Calculated properties

alpha-Bi2O3, pressure: 5 GPa by DFT (r2SCAN) → distance from O to its farthest first-shell neighbor 2.512 Å, volume change -6.888 %